DFT results

Be<sub>8</sub>Ru<sub>3</sub>Ti (P3m1, No. 156) / r2SCAN / unit cell volume 116.0 Å³ / number of atoms in the cell 12